First-principles data

We ran r2SCAN meta-GGA on hexagonal Th₅NiBi₃ (P6₃/mcm) and found that its cell volume is 524.7 Å³ and its number of formula units Z is 2.